Simulation summary

We ran HSE06 on Zr6Ti4CuAg [I4/mmm] and found that its formation energy from the elements is 0.03 eV/atom.

When ordered Zn0.75Cd0.25Se0.25S0.5Te0.25 [Cm] is calculated with SOGGA (remark: doubtful: it includes the strain energy of another functional's geometry), the formation energy from the elements is -0.56 eV/atom.

When trimanganese diphosphide (Mn3P2) [C2/m] is calculated with r2SCAN, the formation energy from the elements is -0.56 eV/atom.

When sodium octahydridotriborate (NaB3H8) [Pmn21] is calculated with r2SCAN+rVV10, the formation energy from the elements is -0.21 eV/atom.